compound  space group  case  theory  result
monoclinic disilver carbonate  -  (10-1) surface plane, terminated by 2 O, with C beneath, from the bulk band edges  r2SCAN meta-GGA  surface electron affinity 4.35 eV
Sb$_{2}$SSe$_{2}$  -  two-dimensional (2D) nanosheet  HSE06+D3  length of lattice vector a 3.954 Å; mean NN distance 2.786 Å; thickness between the outermost atoms 6.628 Å
Si3C  P-3m1  +3% uniaxial strain along [11-20]  DFT (PBEsol)  minimum optical phonon frequency ω$_{min}$ at the Γ point (imaginary modes negative) 86.82 cm⁻¹
monoclinic diselenium pentoxide (Se$_{2}$O$_{5}$)  P2$_{1}$/c, monoclinic  negative charge carriers (e⁻)  r2SCAN+SOC  S (900 K, doping 1e+18 cm⁻³) -781 μV/K; S (900 K, doping 1e+19 cm⁻³) -582 μV/K; S (900 K, doping 1e+20 cm⁻³) -384 μV/K; S (900 K, doping 1e+21 cm⁻³) -188 μV/K